First-principles data

We ran PBE+U on Na2Re2NiO7 in Cmcm and found that its total magnetic moment per formula unit is 0.00 μB. When FrRbHfF6 in P3m1 is calculated with r²SCAN, the magnetic moment is 0.00 μB/formula unit. We ran r²SCAN+rVV10 on GeTeS in I212121 and found that its magnetic moment is 0.00 μB/formula unit. When V2NiCu in P4/nmm is calculated with r²SCAN, the net moment is 0.00 μB/formula unit. When Li9Fe5F20 in C2 is calculated with r²SCAN+U (remark: the magnetic order is undecided), the net magnetic moment is 11.00 μB/formula unit. We ran HSE06 on CrSe in P63/mmc (remark: not the ground state) and found that its magnetic moment per formula unit is 3.98 μB. We ran r²SCANh on Cr2SiO4 in Fddd and found that its net magnetic moment is 0.00 μB per formula unit. When CuMnWS4 in P-42c is calculated with r²SCAN, the magnetic moment is 0.00 μB/formula unit. When BiSiTe3 in R-3 is calculated with rev-vdW-DF2, the magnetic moment per formula unit is 0.00 μB. When Ca3AcCu3Si3 in P21/m is calculated with r²SCAN, the net moment is 0.00 μB/formula unit. When Na3NiCoMnO6 in Cm is calculated with r²SCAN+U, the net magnetic moment is 0.00 μB/formula unit. When Fe2P3O10 in P21/m is calculated with r²SCAN+U, the magnetic moment per formula unit is 0.00 μB. When V2Sn2S3Se5 in Cm is calculated with LDA, the magnetic moment is 0.00 μB per formula unit. We ran r²SCAN on Ce3Au2Sb3 in P63/mmc and found that its magnetic moment is 1.03 μB per formula unit. We ran HSE06 on B5PS4 in P3m1 and found that its magnetic moment is 0.00 μB per formula unit. We ran SCAN on tetragonal Nb5Ge3 and found that its total spin moment is 0.00 μB/formula unit.